Simulation summary

- InMnZnS4 (Imma): r2SCAN+SOC spin contribution to the magnetization 0.33 T
- Au2AsSe (R-3m), on the lattice of Au2SbSe: HSE DOS within ~0.2 eV of E_F 0.405 states/eV per atom, avg. Fermi velocity v_F 7.854 10⁵ m/s